compound & symmetry & case & theory & result \\
\hline
Be8Se5O3 & Cm & - & MS2 & median photon energy of the optical transitions 7.615 eV \\
Ag₃P₁₁ & Cm & +2% biaxial strain in the (100) plane, other dimensions held & r2SCAN & median photon energy of the optical transitions 4.198 eV; elastic strain energy 6.481 meV atom⁻¹; direction-averaged in-plane stress σip (positive for tension) 2.482 GPa \\
Au₂CdSiSe₄ & Pmn2₁ & - & r2SCAN+D4 & median photon energy of the optical transitions 4.693 eV \\
CaMgPN₃ & Cm & 2 + 2 superlattice & RS-DDH & median photon energy of the optical transitions 10.57 eV \\